| Crystal | Symmetry | System | Theory | Remark | Result |
|---|---|---|---|---|---|
| Hf<sub>3</sub>Bi<sub>2</sub>Te<sub>2</sub> | C2/m, #12 | - | r2SCAN+rVV10 | - | imaginary dielectric function ε<sub>2</sub> (interband only) at 3 eV 12; imaginary dielectric function ε<sub>2</sub> (interband only) at 5 eV 11 |
| Sc3RuC4 | Immm | - | DFT-r2SCAN | - | formation enthalpy -0.59 eV/atom |
| melt-quenched amorphous La-Zr-Sr-O (cation ratio La:Zr:Sr = 41:39:20) | - | - | r2SCAN+rVV10 | a learned potential made the glass | volumetric mass density 5.545 g/cm³; Young's modulus 86.7 GPa; average cation coordination number 6.31; average bond length 2.353 Å; ΔE<sub>f</sub> -3.61 eV/atom |
| Mg<sub>4</sub>Pd<sub>15</sub>Bi | P4/mmm, #123 | - | DFT-r2SCAN | - | imaginary dielectric function ε<sub>2</sub> (interband only) at 0.5 eV 104; imaginary dielectric function ε<sub>2</sub> (interband only) at 0.75 eV 56; imaginary dielectric function ε<sub>2</sub> (interband only) at 1 eV 36; imaginary dielectric function ε<sub>2</sub> (interband only) at 1.25 eV 27; imaginary dielectric function ε<sub>2</sub> (interband only) at 1.5 eV 24; imaginary dielectric function ε<sub>2</sub> (interband only) at 2 eV 22 |
| Sc<sub>2</sub>CrAlC | P4/mmm, #123 | - | r2SCAN + spin-orbit coupling | - | MAE density -0.21 MJ/m³; MCA energy -0.11 meV per magnetic atom |
| kesterite copper zinc germanium selenide | - | p-type carriers | r2SCAN + spin-orbit coupling | The undoped crystal's own electrons and holes change the coefficient by 10 μV/K or more up to 10¹⁹ per cm³ at 600 K and up to 10²⁰ at 900 K, and the second set's often at heavier doping and lower temperature too. Those values, of which some even have their sign reversed, hang on the gap, and on giving electrons and holes the same relaxation time. r2SCAN usually makes a gap too narrow. HSE06 gives these bands a gap of 0.99 eV | thermoelectric power at 300 K and a carrier density of 1e+18 cm⁻³ 478 μV/K; thermoelectric power at 300 K and a carrier density of 1e+19 cm⁻³ 295 μV/K; thermoelectric power at 300 K and a carrier density of 1e+20 cm⁻³ 152 μV/K; thermoelectric power at 300 K and a carrier density of 1e+21 cm⁻³ 64 μV/K |
| melt-quenched amorphous SiN<sub>0.176</sub> (2.255 g/cc) | - | - | r2SCAN+rVV10 | a learned potential made the glass | κ<sub>min</sub> (Cahill-Pohl, 300 K) 1.1 W m⁻¹ K⁻¹; high-temperature amorphous limit of thermal conductivity (Cahill–Pohl) 1.3 W m⁻¹ K⁻¹; longitudinal acoustic velocity 7.70 km/s; transverse acoustic velocity 4.66 km/s |
| Cs3Cd2PaO6 | P-3m1 | - | DFT-r2SCAN | - | effective mass of holes in the a–b plane 1.4 m0; hole effective mass along the c axis 6.4 m0 |